Formula	Space group	System	Theory	Remark	Sommerfeld coefficient γ [mJ/(mol K²)]	experiment
VIr2Al8 (0 0 1) surface	Immm	5.5 Å slab	PBEsol+DMFT	-	22.46	-
CsVS2	C2/c	-	PBEsol+DMFT	-	32.076	-
NbW3Se7Te	P3m1	-	PBEsol+DMFT	-	8.21	-
CaMo2O5	P2_1/m	-	PBEsol+DMFT	-	11.408	-
Mo4Se3	R-3m	-	PBEsol+DMFT	-	8.792	-
La3Ni2N6	I4/mmm	at the lattice parameters of La3Ni2O6	PBEsol+DMFT	-	18.60	-
NbO	Pm-3m	-	PBEsol+DMFT	-	2.512	Sommerfeld coefficient 2.48 mJ/(mol K²) (ordered defect NaCl)
TiPt5P	P4/mmm	biaxially strained by +2% in the (001) plane	PBEsol+DMFT	-	12.138	-
Sc4CoAg3	P4/mmm	+1.2% uniaxial strain along [001]	PBEsol+DMFT	-	18.432	-
PtNi4Cu4	I4/mmm	-	PBEsol+DMFT	-	31.986	-
Gd2CoAl4Si2	I4/mmm	-	PBEsol+DMFT	-	5.697	-
CuCN2	Cmcm	-	PBEsol+DMFT	-	2.940	-
Sr3Rh7Cu2	R-3m	-	PBEsol+DMFT	-	37.13	-
RuIrCuAl	P4mm	-	PBEsol+DMFT	-	9.160	-
Cu4SO3	I-42m	-	PBEsol+DMFT	-	9.048	-
MnSTe	F-43m	at the lattice parameters of ReSTe	PBEsol+DMFT	-	1.461	-
Cr3Ru	P4/mmm	-	PBEsol+DMFT	-	22.484	-
IrCoCu2Al6	P3m1	[0001], [1-100] shear strain component = +2.25%	PBEsol+DMFT	-	5.74	-
MgScHfFe	P4mm	(110) surface, 4.3 Å film	PBEsol+DMFT	-	11.572	-
VFe3	Fmmm	-	PBEsol+DMFT	-	72.92	-
VSiW	I4mm	-	PBEsol+DMFT	-	6.957	-
Ti2TaVN2	P4mm	-	PBEsol+DMFT	-	11.934	-
RuAl	R-3m	-	PBEsol+DMFT	-	4.570	-
Y2CoCuC	P4/mmm	at the lattice parameters of Y2CoPdC	PBEsol+DMFT	-	5.945	-
Rh3PdGa2	P2/m	-	PBEsol+DMFT	-	10.284	-
MnCu4Al5	P4/mmm	-	PBEsol+DMFT	-	27.82	-
orthorhombic perovskite CaCrO3	-	-	PBEsol+DMFT	not the ground state	39.280	-
Co8N (1 1 1) surface	Fm-3m	8.2 Å slab	PBEsol+DMFT	-	189.99	-
TiNiP	P-6m2	-	PBEsol+DMFT	-	6.705	-
TiIr2	Cmcm	-	PBEsol+DMFT	-	7.179	-
VCr2Pd	Ama2	-	PBEsol+DMFT	-	25.208	-
Pt3Ag2	-	(0001) thin film, approx. thickness 12 Å, Ni instead of the outermost Pt	PBEsol+DMFT	-	157.70	-